Calculated properties

Calculations on LiAl(PO4)(OH) in P-1 with DFT (r2SCAN) yield a Li phonon band center of 372 cm⁻¹, an Al phonon band center of 418 cm⁻¹, a H phonon band center of 1757 cm⁻¹, a P phonon band center of 664 cm⁻¹ and an O phonon band center of 537 cm⁻¹.
With DFT (r2SCAN), we obtain for CaSiP2 in P41212 a pressure coefficient of the band gap dE_g/dP of -10.1 meV/GPa, a calculated dE_g/d ln V of 0.65 eV, a calculated a_V (lowest direct gap) of 0.65 eV and a K of 64.6 GPa.